crystal & symmetry & theory & remark & result \\
\hline
Cs2Rb4ZnFeO5 & Cm & r²SCAN+U & - & cell volume V (26 atoms) 601.1 Å³ \\
hexagonal NaMg$_{4}$Al intermetallic & #187 & r²SCAN+rVV10 & - & cell volume V (Z = 1) 135.4 Å³ \\
trigonal Pb$_{3}$Hg$_{5}$S$_{7}$Se & #156 & PET-OMat-S (machine-learned potential) & - & cell volume V 489.4 Å³; number of atoms in the cell 16 \\
hcp yttrium & - & PET-OMat-S (machine-learned potential) & - & cell volume V (2 atoms) 65.72 Å³ \\
RuRh2Zn & Cmmm & r2SCAN & - & cell volume V 108.8 Å³; number of formula units Z 2; volume per atom 13.60 Å³ \\
A15 V$_{3}$Pd & - & PBEsol & - & cell volume V 107.2 Å³; number of atoms in the cell 8 \\
monoclinic KNaH$_{2}$S$_{2}$ & #6 & MACE-MPA-0+D3(BJ) (machine-learned potential) & doubtful: it relaxed to a cell whose proportions differ from the given one's by over 8% & cell volume V (6 atoms) 120.5 Å³ \\
cubic LaAlO3 & Pm-3m & PBE+D3 & - & cell volume V (5 atoms) 54.66 Å³; volume per atom 10.93 Å³ \\
tetragonal Zr$_{2}$NbBi intermetallic & #123 & PBEsol & - & cell volume V (Z = 1) 84.93 Å³ \\
WTiSSe3 & P3m1 & LDA & - & cell volume V 116.5 Å³; number of atoms in the cell 6 \\
tetragonal Tl$_{2}$CdSiS$_{4}$ & #121 & r²SCAN+rVV10 & - & cell volume V 385.1 Å³; number of formula units Z 2; volume per atom 24.07 Å³ \\
monoclinic lanthanum neptunium tantalum nitride (La$_{2}$NpTaN$_{6}$) & #14 & r2SCAN & - & cell volume V (Z = 2) 277.8 Å³ \\
tetragonal yttrium gold germanide (YAu$_{2}$Ge$_{2}$) & #139 & LDA & - & cell volume V (10 atoms) 188.2 Å³ \\
orthorhombic yttrium magnesium nitride (Y$_{3}$MgN) & #63 & r²SCAN+rVV10 & - & cell volume V 470.2 Å³; number of atoms in the cell 20; volume per atom 23.51 Å³ \\
Bi2Ir & Pnnm & r2SCAN & - & cell volume V (6 atoms) 152.3 Å³ \\
monoclinic magnesium cadmium sulfide (MgCdS$_{2}$) & #8 & HSE06 & - & cell volume V (16 atoms) 384.2 Å³ \\